First-principles data

TmSb in Pm-3m by r2SCAN+rVV10 -> formation energy -0.88 eV atom⁻¹
Sr₃Ru₃O₁₃ in P1̄ by r2SCAN -> formation energy -1.68 eV atom⁻¹
ZrRuCoMg in F4̄3m by RPA@r2SCAN (remark: doubtful: it includes the strain energy of another functional's geometry) -> formation energy -0.19 eV atom⁻¹
C15 LaRh2 in Fd-3m by optB86b-vdW -> formation energy -0.70 eV atom⁻¹
MnNi₂Au in P4/mmm by r2SCAN -> formation energy -0.17 eV atom⁻¹
SrCaRh in Cmce by r2SCAN -> formation energy -0.24 eV atom⁻¹
Zr₂BeB₃ in P6/mmm by r2SCAN -> formation energy -0.87 eV atom⁻¹
Bi3O3(AsO4) in R3m by r2SCAN -> formation energy -1.32 eV atom⁻¹